DFT results

crystal, space group, system, theory, surface energy [J/m2]
cubic RhPdNiAl, F-43m, "(1 1 0) facet, 6.3 Å thick", DFT-PBEsol, 1.98